Within RPBE, GaLa₄Te₃ (101̄) (P2/c) (remark: on (10−1), nearest to La) is found to have a dissociative adsorption barrier of gas-phase N₂ (RPBE) of 0.11 eV.